First-principles data

Compound & Symmetry & Theory & Momentum relaxation time τ$_m$ of electrons [fs] & Electron mobility μ$_e$ along the most favorable axis, from full electron–phonon matrix elements [cm²/Vs] & Thermopower magnitude at an electron density of 10¹⁸ cm⁻³ from the same model [μV K⁻¹] & DOS effective mass m*$_d$ of electrons with HSE06 band energies [m_0] & Weighted electron mobility μ(m*$_{DOS}$/m$_e$)^(3/2) [cm²/Vs] \\
\hline
ordered Sr$_{0.2}$Ca$_{0.8}$O & C2/m & PBEsol, with HSE06's band energies & 25 & 81 & 480 & 1.14 & 94 \\